Simulation summary

Compound, Space group, Case, Functional, Result
monoclinic C₁₂H₁₈Br₄, Cc, "Br vacancy, Wyckoff position 4a at (0.36, 0.02, 0.31), chemical potentials set by the host's decomposition phases", r2SCAN+rVV10 with HSE06 band edges, formation energy in the +1 charge state with the Fermi level at the valence band maximum 0.54 eV; formation energy in the 0 charge state with the Fermi level at the valence band maximum 1.44 eV; formation energy in the -1 charge state with the Fermi level at the valence band maximum 3.94 eV
tetragonal MgV₂Ga₄, I4/mmm, -, r2SCAN, modulus of rigidity 61.4 GPa; Young's modulus E 153 GPa; Poisson's ratio σ 0.24; density 6.06 g/cm3; B 99.6 GPa; universal elastic anisotropy index 1.0
monoclinic KCdSnBr₅, C2/c, -, r2SCAN+rVV10, average partial charge on potassium by Bader partitioning 0.87 e; average partial charge on cadmium by Bader partitioning 1.03 e; average partial charge on tin by Bader partitioning 1.21 e; average partial charge on bromine by Bader partitioning -0.62 e
orthorhombic Na₃MoO₄, Pmn2₁, -, r2SCAN+U+rVV10, net spin moment 0.0 μB per atom